{"formula": "BaZnSbTe4", "sg": "Pccm, No. 49", "xc": "r²SCAN", "formation energy from the elements [eV/atom]": -0.78}
{"formula": "Sc6MgNi2", "sg": "Immm, No. 71", "xc": "r²SCAN", "formation energy from the elements [eV/atom]": -0.21}
{"formula": "CsNa2PuCl6", "sg": "R3, No. 146", "xc": "r²SCAN+rVV10", "formation energy from the elements [eV/atom]": -2.31}
{"formula": "NaSr2ReO6", "sg": "P2_1/c, No. 14", "xc": "r²SCAN", "formation energy from the elements [eV/atom]": -2.53}
{"formula": "Sc3Zn4Ge2", "sg": "P-62m, No. 189", "xc": "r²SCAN", "formation energy from the elements [eV/atom]": -0.62}
{"formula": "GaMo4S8", "sg": "F-43m, No. 216", "xc": "GGA-PBEsol", "formation energy from the elements [eV/atom]": -0.86}
{"formula": "PdPt5B4", "sg": "C2, No. 5", "xc": "r²SCAN+rVV10", "remark": "doubtful: it includes the strain energy of another functional's geometry", "formation energy from the elements [eV/atom]": -0.24}
{"formula": "ordered Hf0.25Ti0.75O2", "sg": "C2/m, No. 12", "xc": "SCAN", "remark": "doubtful: it includes the strain energy of another functional's geometry", "formation energy from the elements [eV/atom]": -3.50}
{"formula": "RbGeI3", "sg": "P212121", "xc": "r²SCAN+rVV10", "formation energy from the elements [eV/atom]": -0.89}
{"formula": "InTa3N6", "sg": "Pbca, No. 61", "xc": "r²SCAN", "formation energy from the elements [eV/atom]": -0.80}
{"formula": "BaSrInSbO6", "sg": "F-43m", "xc": "r²SCAN", "formation energy from the elements [eV/atom]": -2.39}
{"formula": "NaSrAlH6", "sg": "F-43m, No. 216", "xc": "LDA", "remark": "doubtful: it includes the strain energy of another functional's geometry", "formation energy from the elements [eV/atom]": -0.42}
{"formula": "Y6Ni2Sb", "sg": "Immm, No. 71", "xc": "r²SCAN", "formation energy from the elements [eV/atom]": -0.45}
{"formula": "K5HCl4", "sg": "Immm", "xc": "r²SCAN+rVV10", "formation energy from the elements [eV/atom]": -1.88}
{"formula": "MgHg2Zn2Se5", "sg": "C222_1, No. 20", "xc": "HSE", "formation energy from the elements [eV/atom]": -0.74}
{"formula": "Cu4B4TeSe7", "sg": "P1, No. 1", "xc": "HSE", "formation energy from the elements [eV/atom]": -0.19}